crystal; symmetry; theory; remark; E_mix (ref. NaH and RbH, both P63/mmc) [meV atom⁻¹]
H6Na5Rb; P-62m, no. 189; DFT-PBEsol; doubtful: the cell and its end members may not have kept one structure; 35.3